Q: What does r²SCAN+rVV10 give for amorphous Zr70Al30 oxide (remark: a learned potential made the glass)?
A: The vibrational entropy at 300 K is 2.04 k_B per atom and the zero-point vibrational energy is 74.4 meV per atom.

Q: What does PBEsol+DMFT give for YRu4Sn6(001) surface (space group I-42m, no. 121) (film 4.9 angstroms in thickness)?
A: The Sommerfeld coefficient is 51.01 mJ/(mol K²).

Task: estimate the PBEsol+DMFT result for CaCo2Sb2(100) surface (space group I4/mmm, no. 139) (film 8.5 angstroms in thickness).
Answer: Sommerfeld coefficient 39.705 mJ/(mol K²)

Task: estimate the r²SCAN+U result for MnB2S4O16 (space group P21/c, no. 14).
Answer: Cv (T = 50 K) 64 J/(mol K), Cv (T = 100 K) 138 J/(mol K), Cv (T = 200 K) 248 J/(mol K), Cv (T = 298 K) 331 J/(mol K), Cv (T = 600 K) 472 J/(mol K) and Cv (T = 1000 K) 529 J/(mol K)

Task: estimate the r²SCAN+rVV10 result for C5H9N2O8Tm (space group C2221, no. 20).
Answer: vibrational entropy S_vib at T = 50 K 40 J/(mol K), vibrational entropy S_vib at T = 100 K 123 J/(mol K), vibrational entropy S_vib at T = 200 K 265 J/(mol K), vibrational entropy S_vib at T = 298 K 375 J/(mol K), vibrational entropy S_vib at T = 600 K 622 J/(mol K) and vibrational entropy S_vib at T = 1000 K 857 J/(mol K)

Task: estimate the PET-MAD corrected by r²SCAN+rVV10, by thermodynamic integration result for TlCu2Se2 (space group I4/mmm, no. 139).
Answer: enthalpy of fusion from a DFT-corrected potential 60.5 kJ/mol, volume change on melting (DFT-corrected potential) 5.7 % and melting temperature 860 K

Task: estimate the PBEsol+DMFT result for WRh2Al (space group P4/mmm, no. 123) (biaxial ε_∥ = +2%, (100) plane) (remark: doubtful: differences from other cells or methods may come from unequal k-meshes, smearings or other settings).
Answer: Sommerfeld coefficient 3.156 mJ/(mol K²)

Task: estimate the PBEsol+DMFT result for Co4NiPd3 (space group P-6m2, no. 187).
Answer: Sommerfeld coefficient 235.60 mJ/(mol K²)

Q: What does r²SCAN give for FeAl2 (space group Fddd, no. 70)?
A: The vibrational entropy S_vib at T = 50 K is 1.8 J/(mol K), the vibrational entropy S_vib at T = 100 K is 12.3 J/(mol K), the vibrational entropy S_vib at T = 200 K is 40.5 J/(mol K), the vibrational entropy S_vib at T = 298 K is 63.9 J/(mol K), the vibrational entropy S_vib at T = 600 K is 111.9 J/(mol K) and the vibrational entropy S_vib at T = 1000 K is 149.1 J/(mol K).

Q: What does r²SCAN+rVV10 give for amorphous C7H3 (2.675 g/cm3) (remark: a learned potential made the glass; the glass is under strong stress)?
A: The vibrational entropy at 300 K is 0.392 k_B per atom and the zero-point vibrational energy is 225 meV per atom.

Q: What does PBEsol give for CaMgSn (space group P4/nmm, no. 129)?
A: The lowest optical-branch frequency at the BZ center (negative for an imaginary mode) is 76.61 1/cm, the mean coefficient of linear thermal expansion at T = 300 K is 16.57 ppm/°C, the in-plane (⊥ c) coefficient of linear thermal expansion at 300 K is 17.03 ppm/°C, the CTE ∥ c at 300 K is 15.64 ppm/°C, the average Grüneisen parameter at 300 K is 1.426 and the constant-pressure heat capacity (Cp) at 300 K is 73.23 J/(mol K).

Task: estimate the PBEsol+DMFT result for HfNbNi (space group Ima2, no. 46) (using the TaNbNi cell parameters).
Answer: Sommerfeld coefficient 7.734 mJ/(mol K²)

Task: estimate the r²SCAN result for Hf8MnPt2 (space group C2/m, no. 12).
Answer: energy above the ground-state hull 99 meV per atom, cohesive energy 6.34 eV per atom, density of states at the Fermi energy 0.38 per eV per atom, bare linear specific-heat coefficient γ_b 9.9 mJ/(mol K²), density ρ 14.14 g/cm3 and spin-orbit-corrected formation energy per atom -0.396 eV per atom

Q: What does r²SCAN give for Ti2Fe2Ru2GaAl (space group P-4m2, no. 115)?
A: The energy above the ground-state hull is 80 meV per atom, the cohesive energy is 5.21 eV per atom, the density of states at the Fermi energy is 0.28 per eV per atom, the bare linear specific-heat coefficient γ_b is 5.36 mJ/(mol K²) and the density ρ is 7.85 g/cm3.

Q: What does r²SCAN give for Ni6IrCu2 (space group C2/m, no. 12)?
A: The energy above the ground-state hull is 119 meV per atom, the cohesive energy is 4.64 eV per atom, the density of states at the Fermi energy is 1.09 per eV per atom, the bare linear specific-heat coefficient γ_b is 23.13 mJ/(mol K²), the density ρ is 10.84 g/cm3 and the spin-orbit-corrected formation energy per atom is 0.110 eV per atom.

Q: What does r²SCAN give for Zr3TiSi4 (space group Pm)?
A: The energy above the ground-state hull is 25 meV per atom, the cohesive energy is 5.96 eV per atom, the density of states at the Fermi energy is 0.24 per eV per atom, the bare linear specific-heat coefficient γ_b is 4.48 mJ/(mol K²) and the density ρ is 5.30 g/cm3.

Task: estimate the r²SCAN result for ZnZr6N4 (space group Cmcm, no. 63).
Answer: energy above the ground-state hull 18 meV per atom, cohesive energy 6.49 eV per atom, density of states at the Fermi energy 0.34 per eV per atom, bare linear specific-heat coefficient γ_b 8.9 mJ/(mol K²) and density ρ 7.07 g/cm3

Task: estimate the r²SCAN result for FeNi3 (space group P63/mmc, no. 194).
Answer: vibrational entropy S_vib at T = 50 K 4.0 J/(mol K), vibrational entropy S_vib at T = 100 K 24.4 J/(mol K), vibrational entropy S_vib at T = 200 K 71.2 J/(mol K), vibrational entropy S_vib at T = 298 K 106.0 J/(mol K), vibrational entropy S_vib at T = 600 K 172.4 J/(mol K) and vibrational entropy S_vib at T = 1000 K 222.8 J/(mol K)

Task: estimate the r²SCAN result for LaY2PdPt2Sn3 (space group Amm2, no. 38).
Answer: energy above the ground-state hull 15 meV per atom, cohesive energy 5.26 eV per atom, density of states at the Fermi energy 0.31 per eV per atom, bare linear specific-heat coefficient γ_b 6.48 mJ/(mol K²), density ρ 9.61 g/cm3 and spin-orbit-corrected formation energy per atom -1.089 eV per atom

Q: What does LDA give for Sr2Au (space group Fm-3m, no. 225)?
A: The lowest optical-branch frequency at the BZ center (negative for an imaginary mode) is 92.83 1/cm, the mean coefficient of linear thermal expansion at T = 300 K is 19.93 ppm/°C, the average Grüneisen parameter at 300 K is 1.511, the constant-pressure heat capacity (Cp) at 300 K is 77.67 J/(mol K) and the entropy (298.15 K) is 154.14 J/(mol K).

Q: What does r²SCAN give for La2AuGaAl6 (space group P4mm, no. 99)?
A: The energy above the ground-state hull is 0.0 meV per atom, the cohesive energy is 4.17 eV per atom, the density of states at the Fermi energy is 0.25 per eV per atom, the bare linear specific-heat coefficient γ_b is 6.0 mJ/(mol K²), the density ρ is 5.65 g/cm3 and the spin-orbit-corrected formation energy per atom is -0.610 eV per atom.

Task: estimate the PBEsol+DMFT result for Sr2RhZn (space group Amm2, no. 38).
Answer: Sommerfeld coefficient 5.024 mJ/(mol K²)

Task: estimate the r²SCAN+rVV10 result for amorphous Sn0.05Ge0.38Se0.57 (remark: a learned potential made the glass).
Answer: vibrational entropy at 300 K 4.91 k_B per atom and zero-point vibrational energy 26.2 meV per atom

Q: What does r²SCAN give for Ni12ZnB5 (space group Immm)?
A: The energy above the ground-state hull is 41 meV per atom, the cohesive energy is 5.14 eV per atom, the density of states at the Fermi energy is 0.43 per eV per atom, the bare linear specific-heat coefficient γ_b is 18.4 mJ/(mol K²) and the density ρ is 8.33 g/cm3.